DFT results

Compound, Space group, Theory, Net magnetic moment [μB/formula unit]
TaNiBiSrO₆, Pc, HSE06, 0.00